Calculated properties

Q: What does DFT-PBEsol give for the cobalt copper telluride CoCuTe4 in P2_1/c, #14?
A: The unit cell volume (12 atoms) is 256.0 Å³.

Task: estimate the DFT-r2SCAN result for Ba2Sc8Ir5Cu3 in P4/nmm.
Answer: unit-cell volume (Z = 2) 789.1 Å³

Q: What does DFT-r2SCAN give for FeCo2Ni in P4/mmm?
A: The cell volume V is 43.80 Å³ and the number of atoms in the cell is 4.

Q: What does DFT-HSE06 give for the copper indium tin sulfide CuInSnS4 in Imma, #74?
A: The unit cell volume (28 atoms) is 585.8 Å³.